Simulation summary

| compound | symmetry | system | theory | remark | result |
|---|---|---|---|---|---|
| ordered Ta0.25Nb0.75N | C2/c | - | PET-OMat-S (machine-learned potential) | - | enthalpy of formation -1.08 eV/atom |
| Zn0.875Cd0.125S0.375Se0.625/magnesium sulfide (substrate: ZnSe(001)) | - | - | HSE06+SOC | - | conduction band offset ΔEc (positive if lower in the first layer) 0.710 eV; valence band offset ΔEv (positive if lower in the second layer) 1.468 eV; calculated band gap Eg of the first layer 2.361 eV; calculated band gap Eg of the second layer 4.539 eV |
| BaSi6ON8 | Imm2 | missing Ba atom (V_Ba), under the most favorable growth conditions for the defect | r²SCAN with HSE06 band edges | - | charge-state -1 formation energy (EF at the VB maximum) 6.28 eV; charge-state -2 formation energy (EF at the VB maximum) 7.97 eV |
| NiC2N4H2 | Pnnm | - | r2SCAN meta-GGA | - | pressure derivative of the band gap -22.6 meV/GPa; calculated band gap volume deformation potential 0.81 eV; calculated hydrostatic deformation potential of the lowest direct gap (dE/d ln V) 1.02 eV; d ln μ/d ln V of the magnetic moment μ 0.03; bulk modulus (K) 35.9 GPa |
| TiNb2Si6 | C222 | Si-site In (In_Si) (next to 4 Nb, 9 Si and 1 Ti), 1 out of 24 | r²SCAN+D3(BJ)-ATM | - | D(E) averaged from about 0.4 eV below to about 0.4 eV above EF 0.274 states/eV per atom |
| Bi2TiO5(110) | Cmc2_1 | outermost layer Bi, subsurface O | r2SCAN meta-GGA | - | Δz of surface Bi (positive away from the slab center) -0.09 Å |
| Ir2HgGa | P4_2/mmc | - | MS-B86bl | - | D(E) averaged from about 0.4 eV below to about 0.4 eV above EF 0.484 states/eV per atom; total-energy difference E − E(ordered Fm-3m) -69.11 meV/atom |
| C18H14FNO3S | P-1 | - | r²SCAN+rVV10 | - | volume 9.9 A^3/atom |
| RbErZnTe3 | Cmcm | - | r²SCAN+rVV10 | - | 1D u_rms(Rb) at 298 K 0.163 Å; 1D u_rms(Er) at 298 K 0.114 Å; 1D u_rms(Zn) at 298 K 0.130 Å; 1D u_rms(Te) at 298 K 0.115 Å |
| ZnSnO3 | Amm2 | - | DFT (PBEsol) | doubtful | hole effective mass (harmonic mean over directions) 1.423 m_0 |
| CsKAsH | P3m1 | cell parameters taken from CsKPH | r2SCAN meta-GGA | - | min. optical phonon freq. at Γ (imag. as negative) 59.13 cm^-1 |
| MgCu2-type BaRh2 | - | - | r2SCAN meta-GGA | - | unscreened Drude ħω_p 3.97 eV; position of the lowest plasmon resonance 8.86 eV; quasi-static Q_LSPR (−ε1/ε2) at 633 nm 0.16; absorptance averaged over the solar spectrum in the opaque limit 40 %; fraction of daylight transmitted by a 10-nm-thick film 27 %; average interband contribution to Im(ε) in the 800–2500 nm range 42 |
| MgHf2ZrN4 | Imma | - | r2SCAN meta-GGA | - | EFG tensor eigenvalue Vzz for Mg -0.10 ×10²¹ V/m²; Mg-site field-gradient asymmetry parameter 0.04; absolute value of eQV_zz/h at the magnesium nucleus 0.501 MHz; highest-frequency Mg NQR line 0.150 MHz; EFG tensor eigenvalue Vzz for Zr 0.65 ×10²¹ V/m²; Zr-site field-gradient asymmetry parameter 0.32 |
| Mg3WN3 | Cmcm | - | r2SCAN meta-GGA | - | rigidity modulus 95.6 GPa; E-modulus 236 GPa; Poisson ratio (ν) 0.23; D_calc 6.17 g/cm³; bulk modulus (K) 143 GPa; universal anisotropy factor AU 0.54 |
| filled β-cristobalite-type CsTaN2 | Fd-3m | - | DFT-LDA | - | min. optical phonon freq. at Γ (imag. as negative) -132.4 cm^-1; E_onset (α = 10 μm⁻¹) 2.355 eV; reflectance (589 nm) 28.32 %; 589 nm refractive index 3.274; Im(ñ) at 589 nm 0.049; 193 nm refractive index 2.365 |
| Rb2Ag2F5 | P4/mmm | - | HSE06 hybrid DFT | - | calculated single-spin-channel band gap 3.19 eV |